Simulation summary

crystal; space group; functional; remark; result
monoclinic MnCo4Ni2; Cm; DFT (PBEsol); another spin order may be lower; net magnetic moment per formula unit 6.46 μB
Bi2IrCoO6; P4mm; rev-vdW-DF2; another spin order may be lower; magnetic moment 1.65 μB/formula unit
cubic Sc3GaO6; Ia-3; r2SCAN+U; -; net moment 0.00 μB/formula unit
orthorhombic WTi3O8; Immm; hybrid DFT (HSE06); another spin order may be lower; total magnetic moment 2.00 μB per formula unit
Li6TeS2; P3112; hybrid DFT (HSE06); -; net magnetic moment per formula unit 0.00 μB
trigonal KSc2SbSe2; P-3m1; DFT (r2SCAN); -; magnetic moment 0.00 μB per formula unit
trigonal Co2NiSi2; P3m1; OFR2; another spin order may be lower; net moment 1.39 μB per formula unit
orthorhombic Na2La2Cu(BO3)3; Amm2; DFT (r2SCAN); -; magnetic moment per formula unit 0.00 μB
monoclinic Sr3ZnVO6; Cc; DFT (r2SCAN); another spin order may be lower; magnetic moment 1.00 μB/formula unit
tetragonal ZnMnTeO6; P42nm; r2SCAN+U; -; total spin moment 3.00 μB per formula unit
orthorhombic Fe3Co3Ni2; Immm; DFT (r2SCAN); -; magnetic moment 15.51 μB per formula unit
orthorhombic ScFeCo; Imma; GAM; -; total magnetic moment per formula unit 3.19 μB
K2AgVSe4; Fddd; DFT (r2SCAN); -; total magnetic moment 0.00 μB per formula unit
EuF3; P63/mmc; DFT (r2SCAN); the magnetic order is undecided; net moment 6.0 μB per formula unit
tetragonal Ba4Zr3TiO12; P4/mmm; hybrid DFT (HSE06); -; net magnetic moment per formula unit 0.00 μB
rhombohedral Zr3TiN4; R-3m; DFT (r2SCAN); -; total magnetic moment 0.00 μB/formula unit